Q: What does DFT (r2SCAN) give for FePt6Cu [P4/mmm]?
A: The incompressibility is 247 GPa.